{"compound": "calcium hexafluorozirconate (CaZrF6)", "space_group": "R-3", "method": "DFT-PBEsol", "lowest zone-centre optic mode frequency (negative when imaginary) [cm^-1]": 31.38, "orientationally averaged electronic relative permittivity εr,∞": 1.989, "n∞ (orientational average)": 1.410, "optical anisotropy Δn (ne − no)": 0.000}